Calculated properties

PtAu2Sb6 [P-31m] | r2SCAN+rVV10 | energy width ΔE of the hyperbolic window: 0.00 eV | average imaginary part of the interband relative permittivity (800–2500 nm): 57
K3VS4 [Pnma] | r2SCAN+rVV10 shifted to the HSE06 gap | refractive index n (λ → ∞): 2.17 | ε∞: 4.71 | n(589 nm): 2.39 | zero-frequency electronic birefringence Δn(0): 0.038 | optical anisotropy Δn (589 nm): 0.056 | photon energy at which the direct absorption coefficient reaches 1 μm⁻¹: 2.79 eV